With DFT-r2SCAN, we obtain for O substituting for B in NiB (space group Cmcm) (8.33% O) a unit cell dimension a of 3.049 Å, a lattice parameter b of 7.370 Å, a unit-cell parameter c of 2.879 Å, an average distance from the dopant site to its 2 nearest neighbors of 1.524 Å and a relative change in volume per atom of 2.386 %.
Calculations on Pd2LaMg (space group R-3m) with DFT-PBEsol yield a Debye temperature derived from elastic moduli of 242.6 K.
Calculations on Hg3MgSTe3 (space group Pmm2) with DFT-HSE06 yield a calculated band gap of 0.5 eV.
Calculations on Sr2PbS3 (space group P-3m1) with DFT-PBEsol yield a hole effective mass m_h* harmonically averaged over directions of 0.439 m0, a G_VRH of 32.72 GPa, an E_Hill of 82.00 GPa, a C11 of 95.37 GPa and a C12 of 28.76 GPa.
With DFT-r2SCAN, we obtain for Eu4Na5Si4O16F (space group I-4) a distance to the convex hull of 0.0 meV atom⁻¹, an E_coh of 5.58 eV per atom and a mass per unit volume of 4.88 g cm⁻³.
With DFT-HSE06, we obtain for Mg4NaP3 (space group R-3m) a calculated minimum direct energy gap of 2.30 eV and a calculated SOC-corrected band gap of 2.02 eV.
Calculations on V2MgO2F8 (space group C2/m) (300 K) with r²SCAN+rVV10 yield a cubic anharmonic force as a percentage of the harmonic force at classical thermal displacements of 17, a four-phonon scattering as a percentage of all scattering of heat-carrying phonons of 26 and a percentage contribution of tunneling to thermal conductivity of 18.
Calculations on tetragonal ZrO2(101) on scheelite-type ZrGeO4(112), coincidence cell 2 with r²SCAN+rVV10 yield an interface separation energy of 2.86 J/m2, a shortest nearest-neighbour distance across the interface of 1.80 Å and an interface dipole Δ of -0.245 eV.
Calculations on Al4InSb5 (space group Imm2) with DFT-r2SCAN yield a mean atomic volume of 30 Å³ per atom.
With DFT-PBEsol, we obtain for Mo2TaHfO8 (space group C2/m) a DOS near E_F (about ±0.4 eV) of 0.364 states/eV per atom, a spin polarisation of the electronic states near the Fermi level of 73.47 % and a largest local magnetic moment (spin contribution) of 2.010 Bohr magnetons.
With DFT-r2SCAN, we obtain for Mg3Ag2Ga4 (space group C2/m) a mean atomic volume of 18 Å³ per atom.
Calculations on AgYSeS (space group P3m1) with r²SCANh yield a calculated band gap of 2.7 eV.
With DFT-HSE06, we obtain for Fr4SeS5 (space group Cm) a calculated band gap of 2.3 eV.
Calculations on Co6TiZr2Sc3 (space group Cmmm) (-2.4% equibiaxial strain in (001)) with DFT-PBEsol (remark: without LO-TO splitting) yield an ω_max(Γ) of 287 cm-1.
With r²SCAN+rVV10, we obtain for PuPS4 (space group P-1) a magnetic moment on the plutonium atom of 4.74 Bohr magnetons.
With DFT-r2SCAN, we obtain for the (100) Mo2YCsO8 surface (space group P2/c) (terminated by a half-occupied layer of Cs over O, from the bulk band edges) a VBM depth below vacuum of 5.2 eV.
With DFT-r2SCAN, we obtain for Ni8Cu6Sb5 (space group I-4) a net spin moment of 0.0 μB/atom.
With r²SCAN+rVV10, we obtain for AlNS2Cl4 (space group Pnma) a hole mass along the b-axis of 1.7 m0, a hole effective mass along [001] of 7.6 m0 and an a-axis hole effective mass of 8.0 m0.
Calculations on HfBa3P3 (space group P2_1/c) with r²SCAN+rVV10 yield a Hf–P nearest-neighbor distance of 2.48 Å and a Ba–P nearest-neighbor distance of 3.12 Å.
Calculations on CdMgSrCl6 (space group P-31c) with r²SCAN+rVV10 shifted to the HSE06 gap yield a refractive index perpendicular to the c axis at 589 nm of 1.75 and a refractive index for 589 nm light polarised parallel to the c-axis of 1.74.
With DFT-HSE06, we obtain for the (11-20) TlRbS surface (space group P3m1) (6.4 Å thick film) a calculated lowest direct band-gap energy E_dir of 2.254 eV.
Calculations on AuS2Cl (space group C2221) (on the lattice of AuS2Br) with rVV10 yield a calculated lowest direct band-gap energy E_dir of 1.057 eV.
With DFT-r2SCAN, we obtain for the 119Sn Mössbauer spectrum of SrIrSn2 (space group P21/m) an average Mössbauer isomer shift (IS) referenced to CaSnO3 or SnO2 of 1.82 mm/s.
With DFT-r2SCAN, we obtain for the point defect Ge_Al in AlWNbC (space group P-3m1) (1 out of 8) a DOS near E_F (about ±0.4 eV) of 0.424 states/eV per atom.
Calculations on the neutral point defect Cd_Sn (site 2 of 2) in Sn2Cd3MgO6 (space group Pm) (24-atom host supercell) with r²SCAN0+SOC yield a calculated widest band gap in the vicinity of the Fermi level of 2.136 eV and a calculated energy separation between the highest filled and lowest empty states of 2.136 eV.
With DFT-r2SCAN, we obtain for AmBe2Si2O7 (space group Pmn2_1) a valence-band separation E_v1 − E_v2 within the VBM spin channel of 0.00 eV.
Calculations on the point defect B_Ge in spinel nickel germanate (1 out of 4) with DFT-r2SCAN yield an energy of substitution of 0.8 eV.
Calculations on PtY4Te2S (space group P2/m) with r²SCAN+rVV10 yield an Y 4d projected DOS at the Fermi level (states/eV per Y atom) of 0.75, a Pt 5d projected DOS at the Fermi level (states/eV per Pt atom) of 0.099, a Te 5s projected DOS at the Fermi level (states/eV per Te atom) of 0.006, a Te 5p projected DOS at the Fermi level (states/eV per Te atom) of 0.11 and a S 3p projected DOS at the Fermi level (states/eV per S atom) of 0.043.
Calculations on UCaCsI6 (space group P-31c) with r²SCAN+U yield a principal EFG component V_zz at the Cs site of -2.22 ×10²¹ V/m², a Cs-site field-gradient asymmetry parameter of 0.00, a magnitude of the Cs quadrupole coupling constant of 0.184 MHz, a max. NQR freq. (Cs) of 0.039 MHz, a principal EFG component V_zz at the Ca site of -0.177 ×10²¹ V/m² and a Ca-site field-gradient asymmetry parameter of 0.00.
Calculations on SmPdSb2 (space group P4/nmm) with DFT-r2SCAN yield an unscreened intraband plasma energy of 4.29 eV, a minimum Drude plasma frequency over polarization directions of 2.62 eV, a lowest-energy plasmon of 15.55 eV, a plasmonic quality factor −ε_1/ε_2 at 633 nm of 0.45, a solar absorptivity of the opaque material of 39 % and a T_vis of a 10 nm film of 40 %.
With r²SCAN with HSE06 band edges, we obtain for the point defect F_O in tetragonal zircon bismuth vanadate (remark: further charges may be stable) a no-phonon line energy for hole trapping by the defect in charge state 0 of 2.76 eV and an average phonon energy for hole capture in charge state 0 of 75 meV.
Calculations on ScBaS2F (space group P4/mmm) (600 K) with DFT-r2SCAN yield a κ_L of 2.4 W/m·K, a lattice thermal conductivity κ_pure of isotopically pure material of 2.4 W/m·K, a lattice thermal conductivity at a crystallite size of 100 nm of 2.1 W/m·K, a thermal diffusivity due to phonons of 1.3 mm²/s, a C_V/V of 1.87 MJ/(m³ K) and a heat-capacity-weighted anharmonic linewidth-to-frequency ratio in percent of 7.4.